| crystal | space group | theory | remark | result |
|---|---|---|---|---|
| Cl6Rb3V | C2/c | DFT-HSE06 | - | sizes of the largest moments within atomic spheres (V) 1.76 μB |
| Fe2V3O8 | Cmc21 | DFT-HSE06 | - | sizes of the largest moments within atomic spheres (Fe) 3.98 μB; sizes of the largest moments within atomic spheres (V) 1.36 μB; sizes of the largest moments within atomic spheres (O) 0.13 μB |
| Fe2MoO9Sr3 | C2/m | DFT-HSE06 | - | sizes of the largest moments within atomic spheres (Fe) 3.96 μB |
| AuCl8Fe2Rb | P-1 | DFT-HSE06 | - | sizes of the largest moments within atomic spheres (Fe) 3.91 μB; sizes of the largest moments within atomic spheres (Cl) 0.16 μB |
| Ce3Nd4SmN8 | R-3m | DFT-HSE06 | 4f moments left out | sizes of the largest moments within atomic spheres (Ce) 0.84 μB |
| CeP4PaSr2 | P2/m | DFT-HSE06 | - | sizes of the largest moments within atomic spheres (Ce) 0.98 μB |
| Cl6Li2Nb | Pnnm | DFT-HSE06 | - | sizes of the largest moments within atomic spheres (Nb) 0.65 μB |
| La2MgO6V | P21/c | DFT-HSE06 | - | sizes of the largest moments within atomic spheres (V) 0.77 μB |
| H2I2Pa | R-3m | DFT-HSE06 | - | sizes of the largest moments within atomic spheres (Pa) 0.75 μB |
| Ag2Cl8IrRb | P-1 | DFT-HSE06 | - | sizes of the largest moments within atomic spheres (Ir) 0.53 μB; sizes of the largest moments within atomic spheres (Cl) 0.23 μB; sizes of the largest moments within atomic spheres (Ag) 0.21 μB |
| Br5ClCs2U | I4mm | DFT-HSE06 | - | sizes of the largest moments within atomic spheres (U) 1.87 μB |
| CrH6K3O6 | R-3c | DFT-HSE06 | - | sizes of the largest moments within atomic spheres (Cr) 2.51 μB |